compound & symmetry & system & method & remark & result & experimental value \\
\hline
2H-tungsten ditelluride & - & p-type transport & HSE06+SOC & - & Seebeck coefficient at 900 K and a carrier concentration of 1e+18 cm⁻³ 417 μV/K; Seebeck coefficient at 900 K and a carrier concentration of 1e+19 cm⁻³ 413 μV/K; Seebeck coefficient at 900 K and a carrier concentration of 1e+20 cm⁻³ 226 μV/K; Seebeck coefficient at 900 K and a carrier concentration of 1e+21 cm⁻³ 86 μV/K & - \\
α-quartz silica & - & nearest-neighbor $\mathrm{Zr_{Si}}$–$\mathrm{Cu_{i}}$ pair & HSE06 & the host may rearrange around Zr_Si–Cu_i(-1); the host may rearrange around Cu_i(-1) & binding energy E$_{b}$ for n-type limit, E$_{F}$ = E$_{c}$ (energy cost of separating the pair) 0.67 eV & - \\
C49 zirconium disilicide & - & +1.5% [100] uniaxial strain & r2SCAN & - & lowest Γ-point phonon frequency excluding acoustic modes (imaginary reported as negative) 150.8 cm-1 & - \\
monoclinic BiCd$_{2}$GeNaSr & P2$_{1}$/m & - & r2SCAN & - & atomic volume 27.4 Å3/atom & - \\
monoclinic Li$_{5}$O$_{5}$Ta & C2/c & - & r2SCAN & - & rms displacement of Li along the a axis at 298 K 0.106 Å; rms displacement u$_{rms}$ of Li along [010] at T = 298 K 0.118 Å; 298 K rms displacement ⟨u_c²⟩^(1/2) of lithium atoms 0.106 Å; rms displacement of Ta along the a axis at 298 K 0.064 Å; rms displacement u$_{rms}$ of Ta along [010] at T = 298 K 0.065 Å; 298 K rms displacement ⟨u_c²⟩^(1/2) of tantalum atoms 0.064 Å & - \\
C14H18CuIN4S2 & C2/c & - & HSE06 & - & computed minimum direct energy gap 3.31 eV; computed energy gap including spin-orbit interaction 3.22 eV; computed minimum direct band gap with spin-orbit coupling 3.22 eV & - \\
tetragonal Ni$_{2}$Si$_{2}$Sm & I4/mmm & (103) surface, spin polarisation off & PBEsol & - & WF 4.09 eV & - \\
beta-Ga2O3 & C2/m & - & r2SCAN & - & temperature derivative of the energy gap at 300 K -0.84 meV/K; band gap ZPR -554 meV; band-gap renormalisation ΔE$_{g}$ at T = 300 K -684 meV; thermal shift of the energy gap on going from 0 to 300 K -130 meV; directionally averaged high-frequency permittivity 3.80 & electronic permittivity 3.57 (β) \\
tetragonal Al$_{2}$SbY$_{5}$ & I4/mcm & - & r2SCAN & - & m(Sb) -0.04 μB & - \\
LiBi2InO6 & R3 & - & r2SCAN & - & m$_{n}$* parallel to the (001) plane 1.6 m_e; electron effective mass m$_{e}$* along the c direction 1.1 m_e & - \\
Si$_{0.71}$Mg$_{0.29}$O$_{0.437}$N$_{0.849}$ glass & - & - & r²SCAN+rVV10 & a learned potential made the glass & high-frequency dielectric constant 3.55; relative permittivity ε$_{r}$ (static) 9.24 & - \\
Hf3ZrV2N6 & P-6m2 & - & MS-PBEl & - & atomic volume 10.7 Å3/atom & - \\
orthorhombic Al$_{5}$N$_{3}$O$_{3}$ & Pmm2 & conduction electrons & HSE06+SOC & - & Seebeck coefficient at 900 K and a carrier concentration of 1e+18 cm⁻³ -600 μV/K; Seebeck coefficient at 900 K and a carrier concentration of 1e+19 cm⁻³ -403 μV/K; Seebeck coefficient at 900 K and a carrier concentration of 1e+20 cm⁻³ -221 μV/K; Seebeck coefficient at 900 K and a carrier concentration of 1e+21 cm⁻³ -94 μV/K & - \\
trigonal AgCrF$_{6}$Zn & P-31c & - & r²SCAN+U & - & T$_{CW}$ 0.009 K & - \\
Ni2BiTe & P-6m2 & - & PBEsol & - & theoretical density 10.33 g/cm³; decomposition energy ΔE$_{d}$ (compound minus competing phases) 0 meV per atom; N(E$_{F}$) 0.68 per eV per atom & - \\
Ho2Al3Ge4 & Cmce & - & r2SCAN & - & reflectance at 450 nm 62 %; reflectance at 550 nm 63 %; reflectance at 633 nm 63 %; reflectance at 650 nm 63 % & - \\